Computed values

We ran PBEsol on Zn4TeS3 in P-43m and found that its volume of the unit cell is 170.1 Å³ and its number of formula units Z is 1. When orthorhombic Cs2NaAlAs2 in Ibam is calculated with PBE, the unit cell volume (Z = 4) is 780.7 Å³. We ran r2SCAN on rhombohedral NaBiTe2 in R-3m and found that its cell volume V (hexagonal axes, Z = 3) is 396.2 Å³. When RbAu3Ga2 in Pnma is calculated with r2SCAN, the unit cell volume is 533.0 Å³ and the number of formula units Z is 4. When cubic Al3Sn in Pm-3n is calculated with WC, the conventional cell volume (8 atoms) is 157.8 Å³. We ran r2SCAN on rock-salt cadmium sulphide and found that its unit cell volume is 163.1 Å³ and its number of formula units Z is 4. When triclinic GePbSi3C4Sn in P1 is calculated with r2SCAN, the cell volume (10 atoms) is 145.6 Å³. We ran HSE06 on trigonal MgYNi2P2 in P-3m1 and found that its unit cell volume is 92.68 Å³ and its number of atoms in the cell is 6. We ran HSE06 on rhombohedral Au4SiP in R-3m and found that its conventional cell volume (hexagonal axes, Z = 3) is 327.8 Å³. When triclinic C30H18N10PtS6 in P-1 is calculated with r²SCAN+rVV10, the unit cell volume is 760.5 Å³ and the number of formula units Z is 1. We ran r2SCAN on hexagonal Tb2RhSi3 in P6_3/mmc and found that its volume of the unit cell is 458.2 Å³ and its number of formula units Z is 4. We ran r²SCAN+rVV10 on tetragonal ThCu4Al8 in I4/mmm and found that its unit-cell volume is 397.5 Å³, its number of formula units Z is 2 and its volume per atom is 15.29 Å³.